DFT results

Crystal & Space group & Theory & Remark & Result \\
\hline
delafossite AgInO$_{2}$ & R-3m, no. 166 & MS2 & - & conventional cell volume (hexagonal axes) 176.3 Å³; number of atoms in the cell 12 \\
CaIr$_{2}$Sn$_{2}$ & P4/nmm, no. 129 & r2SCAN meta-GGA & - & conventional cell volume (Z = 2) 214.3 Å³ \\
Mo$_{3}$WS$_{5}$Se$_{3}$ & P3m1, no. 156 & GFN1-xTB (tight binding) & doubtful: it relaxed to a cell whose proportions differ from the given one's by over 8% & conventional cell volume (12 atoms) 218.2 Å³ \\
CaPtZnAl$_{2}$ & I4mm, no. 107 & HSEsol+SOC & - & conventional cell volume (10 atoms) 189.2 Å³ \\
InBiSe & P2$_{1}$/m, no. 11 & HSE06+D3(BJ) & - & conventional cell volume (Z = 2) 183.0 Å³ \\
Y$_{4}$CuSe$_{3}$ & I4/mmm, no. 139 & r2SCAN meta-GGA & - & conventional cell volume 381.8 Å³; number of formula units Z 2 \\
CrP$_{2}$N$_{5}$ & Imm2, no. 44 & r2SCAN+rVV10 & - & conventional cell volume (Z = 2) 165.3 Å³ \\
CsErZnSe3 & Cmcm & HSE06+D3 & - & conventional cell volume (Z = 4) 673.0 Å³ \\
Th$_{2}$SnN$_{2}$Br & I4/mmm, no. 139 & r2SCAN meta-GGA & - & conventional cell volume (Z = 4) 544.3 Å³ \\
HgCd$_{3}$S$_{3}$Se & R3m, no. 160 & PET-OMAD-S (machine-learned potential) & - & conventional cell volume (hexagonal axes) 616.7 Å³; number of atoms in the cell 24; volume per atom 25.70 Å³ \\
CaRhAl$_{5}$ & P4/mmm, no. 123 & OFR2 & - & conventional cell volume (7 atoms) 125.1 Å³ \\
BiCr$_{3}$(BO$_{3}$)$_{4}$ & R32, no. 155 & r2SCAN+U & - & conventional cell volume (hexagonal axes) 592.2 Å³; number of atoms in the cell 60 \\